formula  space group  system  theory  remark  enthalpy of formation [eV/atom]
intermetallic Pd5AgBi  P4/mmm, no. 123  -  r2SCAN meta-GGA  -  -0.1
Mg8(TeO4)(SO4)7  Cmm2, no. 35  -  GGA-PBEsol  -  -2.0
ordered PbS0.375Se0.5Te0.125  P4/mmm, no. 123  -  SCAN+rVV10  -  -0.5
strontium silver nitride (Sr8AgN4)  R-3m, no. 166  -  DFT-LDA  doubtful: it includes the strain energy of another functional's geometry  -0.9
yttrium tungsten nitride (YWN3)  R3c, no. 161  -  r2SCAN meta-GGA  -  -1.2
K3FeIn2O6  C2/m  -  r2SCAN+U  -  -1.8
CdPb5S2Se4  P1, no. 1  -  r2SCAN meta-GGA  -  -0.7
BaCaSi4  P6/mmm  2 + 2 superlattice  optPBE-vdW  -  -0.3
ordered Sn0.5Si0.5S2  I-4, no. 82  -  HSE06 hybrid DFT  -  -0.5
Rb2NbO3F  I4mm, no. 107  -  GGA-PBEsol  -  -2.6
K2Ce(PO4)2  I41/amd, no. 141  -  revPBE  -  -2.4
hafnium tantalum carbide (Hf3TaC4)  Pmmm, no. 47  -  r2SCAN-L  -  -1.0